Crystal; Symmetry; Method; Result
BGaP2; P3m1; DFT (PBEsol); "unit cell volume 62.21 Å³; number of formula units Z 1"
AsFe3Ni3P2; Pm; DFT (PBE); "volume of the unit cell 103.6 Å³; number of atoms in the cell 9"
BaPt5Si2; Immm; r2SCAN meta-GGA; volume of the unit cell (Z = 2) 284.3 Å³
IrTi5; P4/mmm; r2SCAN meta-GGA; unit-cell volume (6 atoms) 98.17 Å³
KNpPdTe3; P2_1/m; r2SCAN+rVV10; "unit cell volume 396.1 Å³; number of formula units Z 2"
BaCaP2Sr; Cmc2_1; r2SCANh; unit cell volume (Z = 4) 636.2 Å³
Au2In3Sb; I-42d; r2SCAN meta-GGA; "unit cell volume 584.9 Å³; number of atoms in the cell 24"
Fe2Ni2Pt; I4mm; DFT (PBEsol); "conventional cell volume 118.2 Å³; number of formula units Z 2"
Ti4MoC5; R-3m; DFT (PBE); "unit cell volume (hexagonal axes) 306.1 Å³; number of formula units Z 3"
AgCdIn2NaS6Zn; Pm; r2SCAN meta-GGA; unit cell volume (Z = 1) 293.5 Å³
AgIrLa2; P4/mmm; HISS+SOC; "cell volume 100.5 Å³; number of atoms in the cell 4"
ReTiW2; Immm; r2SCAN meta-GGA; cell volume (8 atoms) 124.0 Å³